First-principles data

downeyite (selenious anhydride) / DFT (r2SCAN) / total spin moment per formula unit 0.00 μB
NaCa2Fe2O5 in C2, monoclinic / r2SCAN+U / total spin moment per formula unit 0.00 μB
Ac4InTe3 in Pm-3m, cubic / r2SCAN+rVV10 / total spin moment per formula unit 0.00 μB
Ti2O3(CNO)2 in P-1, triclinic / rev-vdW-DF2 / total spin moment per formula unit 0.00 μB
Gd2MnO6 in I-42m, tetragonal / DFT (PBE) / total spin moment per formula unit 0.00 μB
InMnGaBr6 in P312, trigonal / hybrid DFT (HSE06) (remark: another spin order may be lower) / total spin moment per formula unit 5.00 μB
BaCaSiO4 in P3m1, trigonal / DFT (PBE) / total spin moment per formula unit 0.00 μB
chromous fluoride in P2_1/c, monoclinic / hybrid DFT (HSE06) / total spin moment per formula unit 0.00 μB
KSbS2 in R-3, rhombohedral / hybrid DFT (HSE06) / total spin moment per formula unit 0.00 μB
Na2CuTaSe4 in I222, orthorhombic / hybrid DFT (HSE06) / total spin moment per formula unit 0.00 μB
Hg3CdTe4 in P-43m, cubic / DFT (r2SCAN) / total spin moment per formula unit 0.00 μB
BiCdSbO6 in P4_2nm, tetragonal / r2SCAN+rVV10 / total spin moment per formula unit 0.00 μB
AgMgVO4 in Cmcm, orthorhombic / r2SCAN+rVV10 / total spin moment per formula unit 0.00 μB
FeCuO in P4/nmm / LDA+U (remark: not the ground state) / total spin moment per formula unit 4.05 μB
Na2LiPt3 in P63/mmc / DFT (r2SCAN) / total spin moment per formula unit 0.00 μB
Li3UO4 in I4/mmm, tetragonal / r2SCAN+SOC (remark: other calculations of this phase find no net moment) / total spin moment per formula unit 1.0 μB
KBaZn2Ge2 in P-3m1, trigonal / DFT (r2SCAN) / total spin moment per formula unit 0.00 μB
NbO(AsO4) in P4/n, tetragonal / DFT (r2SCAN) / total spin moment per formula unit 0.00 μB
NpPt2Ge2 in I4/mmm, tetragonal / DFT (PBEsol) (remark: not the ground state) / total spin moment per formula unit 3.99 μB
Mn5Fe2S8 in P-4 / r2SCAN+rVV10 / total spin moment per formula unit 5.00 μB
Ni7As in Fm-3m, cubic / DFT (PBE) / total spin moment per formula unit 2.5 μB